{"formula": "rubidium promethium molybdenum oxide (RbPmMo2O8)", "sg": "No. 164", "xc": "DFT-r2SCAN", "nearest neighbours (Mo–O) [Å]": 1.72, "nearest neighbours (Pm–O) [Å]": 2.33, "nearest neighbours (Rb–O) [Å]": 3.03}
{"formula": "cesium nickel phosphide (Cs2NiP2)", "sg": "No. 63", "xc": "r²SCAN+rVV10", "nearest neighbours (P–P) [Å]": 2.17, "nearest neighbours (Ni–P) [Å]": 2.23, "nearest neighbours (Cs–Ni) [Å]": 3.40, "nearest neighbours (Cs–P) [Å]": 3.51}
{"formula": "Na4Cd3(CO3)4(OH)2", "sg": "No. 14", "xc": "r²SCAN+rVV10", "nearest neighbours (H–O) [Å]": 0.98, "nearest neighbours (C–O) [Å]": 1.26, "nearest neighbours (Cd–O) [Å]": 2.19, "nearest neighbours (Na–O) [Å]": 2.30}
{"formula": "intermetallic Ti2Pd3Pt3", "sg": "No. 194", "xc": "DFT-r2SCAN", "nearest neighbours (Pd–Pt) [Å]": 2.76, "nearest neighbours (Pt–Pt) [Å]": 2.76, "nearest neighbours (Ti–Pd) [Å]": 2.76}
{"formula": "L12 Rh3Zr", "xc": "DFT-r2SCAN", "nearest neighbours (Zr–Rh) [Å]": 2.78}
{"formula": "Tl3BrCl2", "sg": "No. 71", "xc": "r²SCAN+rVV10", "nearest neighbours (Tl–Cl) [Å]": 3.17, "nearest neighbours (Tl–Br) [Å]": 3.23}
{"formula": "intermetallic AmPt", "sg": "No. 63", "xc": "DFT-r2SCAN", "nearest neighbours (Pt–Pt) [Å]": 2.85, "nearest neighbours (Am–Pt) [Å]": 3.00}
{"formula": "intermetallic MnIr4Ga3", "sg": "No. 139", "xc": "DFT-r2SCAN", "nearest neighbours (Ir–Ga) [Å]": 2.59, "nearest neighbours (Mn–Ir) [Å]": 2.64}
{"formula": "Li2Sn", "sg": "Cmcm", "xc": "DFT-r2SCAN", "nearest neighbours (Li–Li) [Å]": 2.91, "nearest neighbours (Li–Sn) [Å]": 2.93}
{"formula": "CmOI", "sg": "No. 129", "xc": "r²SCAN+rVV10", "nearest neighbours (Cm–O) [Å]": 2.32, "nearest neighbours (Cm–I) [Å]": 3.39}
{"formula": "La2Pd4Pt2Si", "sg": "I4/mmm", "xc": "DFT-r2SCAN", "nearest neighbours (Pt–Si) [Å]": 2.35, "nearest neighbours (Pd–Si) [Å]": 2.41, "nearest neighbours (La–Pt) [Å]": 3.11}
{"formula": "CoCuOS", "sg": "No. 11", "xc": "DFT-r2SCAN", "nearest neighbours (Cu–O) [Å]": 1.89, "nearest neighbours (Co–S) [Å]": 2.27}
{"formula": "vanadium tungsten phosphide (VWP2)", "sg": "No. 164", "xc": "DFT-r2SCAN", "nearest neighbours (V–P) [Å]": 2.38, "nearest neighbours (W–P) [Å]": 2.46}
{"formula": "K3AlAs2", "sg": "P-1", "xc": "r²SCAN+rVV10", "nearest neighbours (Al–As) [Å]": 2.32, "nearest neighbours (K–As) [Å]": 3.14, "nearest neighbours (K–K) [Å]": 3.16}
{"formula": "magnesium vanadium oxide (MgV4O8)", "sg": "No. 6", "xc": "r²SCAN+U", "nearest neighbours (V–O) [Å]": 1.80, "nearest neighbours (Mg–O) [Å]": 1.93}
{"formula": "magnesium manganese fluoride (MgMnF5)", "sg": "No. 14", "xc": "r²SCAN+U", "nearest neighbours (Mn–F) [Å]": 1.81, "nearest neighbours (Mg–F) [Å]": 1.95}
{"formula": "scandium silver aluminum silicide (Sc3AgAl3Si2)", "sg": "No. 189", "xc": "DFT-r2SCAN", "nearest neighbours (Al–Si) [Å]": 2.55, "nearest neighbours (Ag–Al) [Å]": 2.63, "nearest neighbours (Sc–Ag) [Å]": 2.81}
{"formula": "RhPTe", "sg": "No. 14", "xc": "DFT-r2SCAN", "nearest neighbours (Rh–P) [Å]": 2.34, "nearest neighbours (P–Te) [Å]": 2.55}
{"formula": "intermetallic V14Cr", "sg": "No. 136", "xc": "DFT-r2SCAN", "nearest neighbours (V–V) [Å]": 2.37, "nearest neighbours (V–Cr) [Å]": 2.46}
{"formula": "intermetallic Mg3InGa2", "sg": "No. 123", "xc": "DFT-r2SCAN", "nearest neighbours (Mg–Ga) [Å]": 2.91, "nearest neighbours (In–In) [Å]": 3.12}
{"formula": "NiPd8Pt2", "sg": "C2/m", "xc": "DFT-r2SCAN", "nearest neighbours (Ni–Pd) [Å]": 2.68, "nearest neighbours (Pd–Pd) [Å]": 2.69, "nearest neighbours (Pt–Pt) [Å]": 2.74}
{"formula": "CaHfTiPt2", "sg": "I-4m2", "xc": "DFT-r2SCAN", "nearest neighbours (Hf–Pt) [Å]": 2.62, "nearest neighbours (Ti–Pt) [Å]": 2.62, "nearest neighbours (Ca–Pt) [Å]": 3.42}
{"formula": "strontium magnesium tungstate", "sg": "No. 87", "xc": "DFT-r2SCAN", "nearest neighbours (W–O) [Å]": 1.92, "nearest neighbours (Mg–O) [Å]": 2.06, "nearest neighbours (Sr–O) [Å]": 2.61}
{"formula": "intermetallic La3MgNi2", "sg": "No. 123", "xc": "DFT-r2SCAN", "nearest neighbours (La–Ni) [Å]": 2.99, "nearest neighbours (La–Mg) [Å]": 3.57}